At the r2SCAN level, CsPb2O4 (R3m) shows an E_hull of 68 meV per atom, a cohesive energy of the solid of 3.66 eV per atom, a volumetric mass density of 7.12 g/cm^3 and a DFT+SOC formation energy of -1.073 eV per atom.
At the r2SCAN+U level, Ba2Cu2F7 (P-1) shows an E_hull of 147 meV per atom and a volumetric mass density of 4.74 g/cm^3.
At the r2SCAN+rVV10 level, K2MnHf3S8 (R3m) shows an E_hull of 18 meV per atom, a cohesive energy of the solid of 5.25 eV per atom, a volumetric mass density of 4.19 g/cm^3 and a DFT+SOC formation energy of -1.682 eV per atom.
At the r2SCAN+rVV10 level, AlPo (P63/mmc) shows an E_hull of 12 meV per atom, a cohesive energy of the solid of 3.31 eV per atom, a volumetric mass density of 5.81 g/cm^3 and a DFT+SOC formation energy of -0.112 eV per atom.
At the r2SCAN+rVV10 level, CsNpSe2 (P63/mmc) shows an E_hull of 0.0 meV per atom, a cohesive energy of the solid of 4.58 eV per atom, a volumetric mass density of 6.47 g/cm^3 and a DFT+SOC formation energy of -1.753 eV per atom.
According to r2SCAN+rVV10, Ba2SrS3 (P-3m1) has an E_hull of 12 meV per atom, a cohesive energy of the solid of 5.05 eV per atom and a volumetric mass density of 4.12 g/cm^3.
At the r2SCAN+U level, Er2CuGe4O12 (P-1) (remark: 4f levels left out) shows an E_hull of 23 meV per atom, a volumetric mass density of 5.92 g/cm^3 and a total moment (4f moments not included) of 1 μB per formula unit.
At the r2SCAN+rVV10 level, TlPbSbBr6 (P-31c) shows an E_hull of 52 meV per atom, a cohesive energy of the solid of 2.73 eV per atom, a volumetric mass density of 5.04 g/cm^3 and a DFT+SOC formation energy of -0.766 eV per atom.
According to r2SCAN+U+rVV10, Cs2TlVBr6 (Fm-3m) has an E_hull of 30 meV per atom, a volumetric mass density of 4.65 g/cm^3 and a DFT+SOC formation energy of -1.437 eV per atom.
At the r2SCAN+U level, CeBiFe2O6 (Pc) shows an E_hull of 40 meV per atom and a volumetric mass density of 7.63 g/cm^3.
According to r2SCAN+rVV10, K2LiTe2 (C2/m) has an E_hull of 63 meV per atom, a cohesive energy of the solid of 2.79 eV per atom, a volumetric mass density of 3.30 g/cm^3 and a DFT+SOC formation energy of -1.093 eV per atom.
According to r2SCAN+rVV10, GaAlSe2 (C2/c) has an E_hull of 147 meV per atom, a cohesive energy of the solid of 3.69 eV per atom and a volumetric mass density of 4.01 g/cm^3.